Computed values

Calculations on ordered Sc0.5In0.5N (space group R3m) with r²SCAN+rVV10 yield a volume of the unit cell (hexagonal axes) of 179.6 Å³ and a number of atoms in the cell of 12. With WC, we obtain for rock-salt NaH a unit cell volume of 111.4 Å³ and a number of atoms in the cell of 8. Calculations on AlCl3 (space group C2/m) with PBE0 yield a cell volume V of 416.0 Å³ and a number of formula units Z of 4. Calculations on LuPt (space group Pm-3m) with PBE yield a cell volume (2 atoms) of 40.42 Å³ and a volume per atom of 20.21 Å³. With PBEsol, we obtain for SrCd2Sb2 (space group P-3m1) a unit cell volume (Z = 1) of 148.0 Å³. With PBEsol, we obtain for W6Ir5Pt (space group Pmm2) a unit cell volume of 177.0 Å³, a number of formula units Z of 1 and a volume per atom of 14.75 Å³. With r²SCAN+rVV10, we obtain for RuO2 (space group C2/m) a volume of the conventional unit cell (Z = 6) of 197.6 Å³. With PBEsol, we obtain for La6AsP4Bi (space group C2/m) a unit cell volume of 679.1 Å³ and a number of formula units Z of 2. Calculations on Sr2AlTaO6 (space group P4/mmm) with SevenNet-0 (machine-learned potential) yield a unit cell volume (Z = 1) of 123.8 Å³. Calculations on C7H6As2 (space group P21) with HSE06+D3 yield a unit cell volume (30 atoms) of 383.3 Å³ and a volume per atom of 12.78 Å³. With PBEsol, we obtain for TaWC2 (space group R-3m) a unit cell volume (hexagonal axes) of 126.4 Å³ and a number of atoms in the cell of 12. With MACE-MPA-0 (machine-learned potential), we obtain for Ni9CdIn2 (space group P-3m1) a cell volume V of 156.7 Å³, a number of atoms in the cell of 12 and a volume per atom of 13.06 Å³. With PBEsol, we obtain for BeCd3Te2Se2 (space group Cmm2) a unit cell volume (Z = 2) of 444.3 Å³. Calculations on NbMoTe4 (space group Pm) with rev-vdW-DF2 yield a volume of the unit cell (6 atoms) of 154.0 Å³. With PET-OMat-S (machine-learned potential), we obtain for CuAl3 (space group Cmmm) a unit-cell volume of 119.8 Å³ and a number of formula units Z of 2. Calculations on K2AuHg (space group P21/m) with r2SCAN yield a unit-cell volume of 281.2 Å³, a number of formula units Z of 2 and a volume per atom of 35.15 Å³. With PBE+D3(BJ), we obtain for TiS2 (space group P63mc) a unit cell volume (6 atoms) of 110.7 Å³ and a volume per atom of 18.46 Å³. With r²SCAN+rVV10, we obtain for Cd3TeS2 (space group Cmc21) a cell volume V of 668.9 Å³ and a number of formula units Z of 4. With PBEsol, we obtain for Ir2SbAsS2 (space group P21) a conventional cell volume (12 atoms) of 206.4 Å³. With LDA, we obtain for AsGaSc2N4 (space group Pm) a volume of the unit cell of 102.2 Å³ and a number of formula units Z of 1. Calculations on FeP4O12 (space group P-1) with r²SCAN+U yield a cell volume V (Z = 2) of 468.5 Å³ and a volume per atom of 13.78 Å³. With MACE-MPA-0+D3(BJ) (machine-learned potential), we obtain for In2S2Se (space group Imm2) a unit cell volume of 270.9 Å³, a number of atoms in the cell of 10 and a volume per atom of 27.09 Å³. Calculations on Ba2ScGaO4F2 (space group I4/mmm) with r²SCAN+rVV10 yield a volume of the unit cell (Z = 2) of 270.6 Å³. With r²SCAN+rVV10, we obtain for In2Te3S2 (space group C2/m) a cell volume V of 424.6 Å³, a number of formula units Z of 2 and a volume per atom of 30.33 Å³.